Simulation summary

compound	symmetry	system	experiment	functional	remark	result
Sc2IrIn8	P4/mmm	-	-	r2SCAN meta-GGA	-	ρ 8.15 g/cm^3; energy above the lowest-energy combination of other phases -1 meV per atom; E$_{coh}$ 3.52 eV per atom; Fermi-level density of states 0.37 per eV per atom
amorphous Zn$_{0.46}$Ga$_{0.35}$Sn$_{0.19}$O$_{1.365}$	-	-	-	r²SCAN+rVV10	a learned potential made the glass	mass density 5.72 g/cm^3
amorphous SiYO$_x$N$_y$ (Si:Y = 73:27, O:N = 68:32)	-	-	-	a learned potential	-	mass density 3.388 g/cm^3; number of atoms per unit volume 76.919 atoms/nm³; average cation CN 4.661
Mg$_2$SrP$_2$O$_8$	R3m	-	-	HSE06 hybrid DFT	-	ρ 3.727 g/cm^3; mean nearest-neighbour (NN) spacing 1.658 angstrom; unit cell dimension a 5.236 angstrom; cell length c 18.36 angstrom; mean bond length between the P site and its 4 nearest neighbours 1.532 angstrom
YBa$_3$N$_3$	Pnma	-	-	r2SCAN meta-GGA	-	ρ 5.61 g/cm^3; energy above the lowest-energy combination of other phases 140 meV per atom; E$_{coh}$ 4.38 eV per atom
GaZn$_2$AgS$_4$	I-42m	-	-	r2SCAN meta-GGA	-	ρ 4.42 g/cm^3; energy above the lowest-energy combination of other phases 10 meV per atom; E$_{coh}$ 3.36 eV per atom
AlInCs$_2$O$_4$	I-4	-	-	r2SCAN meta-GGA	-	ρ 5.16 g/cm^3; energy above the lowest-energy combination of other phases 27 meV per atom; E$_{coh}$ 4.54 eV per atom
Ta2WMo2O14	Pmn21	-	-	r²SCAN+rVV10	-	ρ 6.06 g/cm^3; energy above the lowest-energy combination of other phases 25 meV per atom; E$_{coh}$ 6.55 eV per atom
Co$_4$H	P-3m1	-	-	r2SCAN meta-GGA	-	ρ 8.84 g/cm^3; E$_{coh}$ 4.20 eV per atom; Fermi-level density of states 0.66 per eV per atom
Mg$_{0.45}$Fe$_{0.36}$Zr$_{0.19}$ glass	-	-	-	r2SCAN meta-GGA	a learned potential made the glass; the alloy has partly unmixed	mass density 4.31 g/cm^3
TiSc$_2$O$_5$	Cmcm	-	-	r2SCAN meta-GGA	-	ρ 3.62 g/cm^3; E$_{coh}$ 7.02 eV per atom
HfZr3Pb2As2	P-3m1	P-3m1 order with 0% unlike pairs	-	r2SCAN meta-GGA	-	ρ 9.269 g/cm^3; mean nearest-neighbour (NN) spacing 2.758 angstrom; unit cell dimension a 3.843 angstrom; cell length c 28.48 angstrom
RhRu$_3$	P6$_3$/mmc	-	-	r2SCAN meta-GGA	-	ρ 12.46 g/cm^3; energy above the lowest-energy combination of other phases 12 meV per atom; E$_{coh}$ 6.08 eV per atom; Fermi-level density of states 0.85 per eV per atom
Mo2SBr2	Cmcm	-	density 5.656 g/cm³ (single crystal, 297 K, X-ray density, single-crystal XRD)	r²SCAN+rVV10	-	ρ 5.54 g/cm^3; energy above the lowest-energy combination of other phases -30 meV per atom; E$_{coh}$ 4.43 eV per atom
Ag$_{10}$Te	P4/nmm	-	-	r²SCAN+rVV10	-	ρ 10.04 g/cm^3; energy above the lowest-energy combination of other phases 15 meV per atom; E$_{coh}$ 3.12 eV per atom; Fermi-level density of states 0.31 per eV per atom
Ga$_2$Ca$_5$Si	I4/mcm	-	-	r2SCAN meta-GGA	-	ρ 2.71 g/cm^3
GaZnAu$_5$	Cmcm	-	-	r2SCAN meta-GGA	-	ρ 15.34 g/cm^3; energy above the lowest-energy combination of other phases 23 meV per atom; E$_{coh}$ 3.19 eV per atom; Fermi-level density of states 0.27 per eV per atom
Y4Cu3AgSn2	Cm	-	-	r2SCAN meta-GGA	-	ρ 6.758 g/cm^3; mean nearest-neighbour (NN) spacing 2.738 angstrom; unit cell dimension a 8.695 angstrom; b lattice parameter 7.287 angstrom; cell length c 7.248 angstrom; lattice parameter β (conventional cell) 107.4 °
Na2MgSiSe4	C2	-	-	r2SCAN meta-GGA	-	ρ 3.34 g/cm^3; energy above the lowest-energy combination of other phases 24 meV per atom; E$_{coh}$ 3.44 eV per atom
amorphous B$_{0.65}$Ca$_{0.35}$O$_{1.325}$	-	-	-	r²SCAN+rVV10	a learned potential made the glass	mass density 2.591 g/cm^3; Young's modulus 61.252 GPa; mean coordination of the cations 4.395; mean bond distance 1.937 angstrom; formation energy -2.875 eV per atom
Pb$_8$GaY	Cmmm	-	-	r2SCAN meta-GGA	-	ρ 10.31 g/cm^3; energy above the lowest-energy combination of other phases 96 meV per atom; E$_{coh}$ 3.05 eV per atom; Fermi-level density of states 0.57 per eV per atom
KS2O3	Cc	-	density 2.29 g/cm³	r2SCAN meta-GGA	-	ρ 2.28 g/cm^3
AlGaCl$_4$	Pnna	-	-	r2SCAN meta-GGA	-	ρ 2.38 g/cm^3; energy above the lowest-energy combination of other phases 14 meV per atom; E$_{coh}$ 3.41 eV per atom
Ti5SnGa2O2	Amm2	-	-	r2SCAN meta-GGA	-	ρ 5.919 g/cm^3; mean nearest-neighbour (NN) spacing 2.259 angstrom; unit cell dimension a 9.357 angstrom; b lattice parameter 2.948 angstrom; cell length c 10.77 angstrom; mean bond length between the Sn site and its 2 nearest neighbours 2.888 angstrom
amorphous Si$_{0.5}$B$_{0.3}$K$_{0.2}$O$_{1.55}$	-	-	-	r²SCAN+rVV10	a learned potential made the glass	mass density 2.21 g/cm^3
CmSI	Pmmn	-	-	r²SCAN+rVV10	-	ρ 6.30 g/cm^3; energy above the lowest-energy combination of other phases 34 meV per atom; E$_{coh}$ 4.82 eV per atom
CaB$_4$O$_7$	Pnma	-	-	r2SCAN meta-GGA	-	ρ 3.35 g/cm^3; energy above the lowest-energy combination of other phases 17 meV per atom; E$_{coh}$ 6.68 eV per atom
wurtzite GaN	P6$_3$mc	-	density 6.09 g/cm³ (wurtzite, 300 K), cohesive energy 901 kJ/mol (heats of formation)	r2SCAN meta-GGA	-	ρ 6.11 g/cm^3; E$_{coh}$ 4.47 eV per atom
Rh$_3$SbTe$_5$	Pm	-	-	r²SCAN+rVV10	-	ρ 8.41 g/cm^3; energy above the lowest-energy combination of other phases 5 meV per atom; E$_{coh}$ 4.15 eV per atom; Fermi-level density of states 0.18 per eV per atom
CrInZn$_2$S$_5$	P3m1	-	-	r²SCAN+rVV10	-	ρ 4.28 g/cm^3; energy above the lowest-energy combination of other phases 51 meV per atom; E$_{coh}$ 3.71 eV per atom
Ru$_4$Gd$_4$La$_9$Na$_3$I$_{20}$	P1	-	-	r2SCAN meta-GGA	-	ρ 5.29 g/cm^3; energy above the lowest-energy combination of other phases 64 meV per atom; E$_{coh}$ 3.95 eV per atom
ZnHf$_2$N	P6$_3$/mmc	-	-	r2SCAN meta-GGA	-	ρ 11.69 g/cm^3; energy above the lowest-energy combination of other phases 93 meV per atom; Fermi-level density of states 0.37 per eV per atom